Simulation summary

Zn5MgSc4 [P4/mmm, #123] / r²SCAN (remark: metallic, and in good metals electrons carry most of the heat) / bulk-to-shear modulus ratio 1.65 / v_l 5.32 km/s / sound velocity v_T (shear mode) 3.08 km/s / average sound speed v_avg 3.42 km/s / Debye temperature 387 K / κ_min 0.92 W/(m·K)
Hf5NbC5 [C2/m] / r²SCAN (remark: metallic, and in good metals electrons carry most of the heat) / bulk-to-shear modulus ratio 1.42 / v_l 6.10 km/s / sound velocity v_T (shear mode) 3.68 km/s / average sound speed v_avg 4.07 km/s / Debye temperature 511 K / κ_min 1.3 W/(m·K)
Sc3C2F [Immm] / r²SCAN / bulk-to-shear modulus ratio 1.25 / v_l 8.51 km/s / sound velocity v_T (shear mode) 5.30 km/s / average sound speed v_avg 5.84 km/s / Debye temperature 743 K / κ_min 1.9 W/(m·K)
CuNH3Cl [I213, #199] / r2SCAN+rVV10 / bulk-to-shear modulus ratio 2.69 / v_l 3.66 km/s / sound velocity v_T (shear mode) 1.82 km/s / average sound speed v_avg 2.05 km/s / Debye temperature 268 K / κ_min 0.79 W/(m·K)
barentsite (Na7Al(CO3)2(HCO3)2F4) / r²SCAN / bulk-to-shear modulus ratio 1.96 / v_l 5.91 km/s / sound velocity v_T (shear mode) 3.26 km/s / average sound speed v_avg 3.63 km/s / Debye temperature 490 K / κ_min 1.4 W/(m·K)
Sn2Sr6NSe [Fm-3m, #225] / r2SCAN+rVV10 (remark: metallic, and in good metals electrons carry most of the heat) / bulk-to-shear modulus ratio 1.63 / v_l 4.08 km/s / sound velocity v_T (shear mode) 2.37 km/s / average sound speed v_avg 2.63 km/s / Debye temperature 245 K / κ_min 0.48 W/(m·K)
AlNiAgF6 [P-31c, #163] / r2SCAN+U / bulk-to-shear modulus ratio 3.06 / v_l 4.55 km/s / sound velocity v_T (shear mode) 2.17 km/s / average sound speed v_avg 2.44 km/s / Debye temperature 309 K / κ_min 0.89 W/(m·K)
Rh4ZrSc5 [P4/mmm, #123] / r²SCAN (remark: metallic, and in good metals electrons carry most of the heat) / bulk-to-shear modulus ratio 2.39 / v_l 5.26 km/s / sound velocity v_T (shear mode) 2.73 km/s / average sound speed v_avg 3.05 km/s / Debye temperature 347 K / κ_min 0.87 W/(m·K)